DFT results

Task: estimate the r2SCAN+rVV10 result for Ba$_{3}$BiAs [Cmmm, #65].
Answer: permittivity at 633 nm (ε1) 10 and permittivity at 633 nm (ε2) 5.7

Task: estimate the DFT-r2SCAN result for Sr2In7Ge [P-4m2].
Answer: formation energy -0.4 eV per atom

Q: What does r2SCAN+rVV10 give for Cs$_{2}$KAcBr$_{6}$ [P2$_{1}$/c, #14]?
A: The formation energy is -2.2 eV per atom.

Q: What does r2SCAN+rVV10 give for SrAg2Sb2 [I4/mmm]?
A: The states at Fermi level with spin-orbit coupling is 0.43 per eV per atom.